Calculated properties

According to HSEsol, AuBS2 [Ibam] has a volume of the conventional unit cell of 291.8 Å³, a number of formula units Z of 4 and a volume per atom of 18.24 Å³.

At the r2SCAN+rVV10 level, K2Fe4O7 [P-31m] shows a unit cell volume of 157.3 Å³, a number of formula units Z of 1 and a volume per atom of 12.10 Å³.